1. CsRbBrI (space group P4/mmm), -1% uniaxial strain along [100]: B3PW91 calculated E_g (direct) 5.433 eV
2. hexagonal GaAlFe6Si4 (space group No. 191): PET-OMat-S (machine-learned potential) atomic volume 13.5 Å3/atom
3. Ag4Au8Sb (space group Pmm2), 121Sb Mössbauer spectrum: DFT-r2SCAN Sb isomer shift relative to InSb -2.70 mm/s, quadrupole coupling eQV_zz at the Sb site 2.37 mm/s, electric field gradient (EFG) V_zz at antimony nuclei -5.40 ×10²¹ V/m², EFG asymmetry parameter η at the Sb site 0.12
4. VNi (space group P4/mmm): DFT-r2SCAN stiffness matrix element C11 415 GPa, stiffness matrix element C12 94.1 GPa, stiffness matrix element C13 159 GPa, stiffness matrix element C33 374 GPa, stiffness matrix element C44 143 GPa, stiffness matrix element C66 23.6 GPa
5. hexagonal PbAgTm (space group No. 189): DFT-r2SCAN Tm 5d partial density of states at the Fermi level per eV per Tm atom 0.26, Ag 4d partial density of states at the Fermi level per eV per Ag atom 0.013, Pb 6s partial density of states at the Fermi level per eV per Pb atom 0.002, Pb 6p partial density of states at the Fermi level per eV per Pb atom 0.076
6. hexagonal SnTaSe2 (space group No. 194), (11-20) facet, 6.8 Å film: DFT-r2SCAN (remark: doubtful) vacuum work function 4.36 eV
7. monoclinic Sr2Ge2Se5 (space group No. 14), Cl replacing Se (ClSe), site 4e at 0.32 0.51 0.29, in the growth that favours it most: r2SCAN+rVV10 with HSE06 band edges (remark: further charges may be stable) formation energy with the Fermi level at midgap 0.24 eV
8. Cu(111) coating on YB6(111): r2SCAN+rVV10 interface separation energy 2.15 J/m^2, work of adhesion (capped at twice the metal surface energy) 2.15 J/m^2, Young's contact angle 81 degrees, vertical distance across the interface 1.75 angstrom
9. orthorhombic ordered Hf0.5Ti0.5Ge2 (space group No. 38), +2.4% biaxial strain in the (001) plane: DFT-HSE06 calculated E_g 0.00 eV
10. In2Ga4PAs5 (space group Pmm2), -1.2% uniaxial strain along [001]: DFT-r2SCAN lowest zone-center optical phonon frequency (negative if imaginary) 51.56 cm^-1
11. HfSnPtSe6 (space group R3), -2.4% biaxial strain in the (0001) plane: PET-OMat-S+D3(BJ) (machine-learned potential) total energy per atom referenced to zero strain 10.14 meV per atom, ⟨σ_∥⟩ (tension positive) -2.910 GPa
12. Ta5Ru4Rh (space group P4/mmm), 99Ru Mössbauer spectrum: DFT-r2SCAN ⟨δ⟩ relative to Ru metal 0.03 mm/s